Q: What does DFT-HSE06 give for BaMgPt₂O₆ [Cmcm, no. 63]?
A: The lattice thermal conductivity along a at 300 K by the Boltzmann equation in HSE06 is 18.48 W/(m K), the lattice thermal conductivity along b at 300 K by the Boltzmann equation in HSE06 is 18.48 W/(m K), the lattice thermal conductivity along c at 300 K by the Boltzmann equation in HSE06 is 4.18 W/(m K), the free path beyond which half of the heat is carried at 300 K by the Boltzmann equation in HSE06 is 49.3 nm, the mean lattice thermal conductivity with one isotope of each element at 300 K by the Boltzmann equation in HSE06 is 13.96 W/(m K) and the share of the heat-carrying phonons' scattering that is by four-phonon collisions at 300 K by the Boltzmann equation in HSE06 is 6.7 %.

Q: What does DFT-HSE06 give for Cd₂SnGeP₄ [I4̄, no. 82]?
A: The lattice thermal conductivity along a at 300 K by the Boltzmann equation in HSE06 is 15.85 W/(m K), the lattice thermal conductivity along b at 300 K by the Boltzmann equation in HSE06 is 15.85 W/(m K), the lattice thermal conductivity along c at 300 K by the Boltzmann equation in HSE06 is 14.91 W/(m K), the free path beyond which half of the heat is carried at 300 K by the Boltzmann equation in HSE06 is 376.9 nm, the mean lattice thermal conductivity with one isotope of each element at 300 K by the Boltzmann equation in HSE06 is 16.26 W/(m K) and the share of the heat-carrying phonons' scattering that is by four-phonon collisions at 300 K by the Boltzmann equation in HSE06 is 13.0 %.